DFT results

Within r2SCAN, LiAlSi2S6 in Fdd2 is found to have a magnetic moment per atom of 0.0 μB/atom. NiRu in R-3m (on the lattice of NiCu) was studied in r2SCAN, where its magnetic moment per atom equals 0.0 μB/atom. Within r2SCAN+U+rVV10, MnZrW2I12 in P2/m (remark: the magnetic order is undecided) is found to have a magnetic moment per atom of 0.3 μB/atom. ThCu2P2 (thorium copper phosphide) in P-3m1 was studied in PBE, where its magnetic moment per atom equals 0.0 μB/atom. ordered IrGe0.5Si0.5 in Fm-3m was studied in PBEsol (remark: doubtful), where its magnetic moment per atom equals 0.1 μB/atom. Within r2SCAN, Nb2CN in Pmmn is found to have a magnetic moment per atom of 0.0 μB/atom. Cu2Mg(BO3)2 in Pnnm was studied in r2SCAN, where its magnetic moment per atom equals 0.0 μB/atom. Within r2SCAN+rVV10, Cs2PuO2Cl4 in C2/m (remark: the magnetic order is undecided) is found to have a magnetic moment per atom of 0.2 μB/atom. D022 VNi3 was studied in r2SCAN, where its magnetic moment per atom equals 0.0 μB/atom. LuNi4Sn intermetallic in F-43m was studied in r2SCAN, where its magnetic moment per atom equals 0.0 μB/atom. YRuIn in Pnma was studied in r2SCAN, where its magnetic moment per atom equals 0.0 μB/atom. Within r2SCAN, LiAlO2 (lithium aluminum oxide) in P4/nmm is found to have a magnetic moment per atom of 0.0 μB/atom.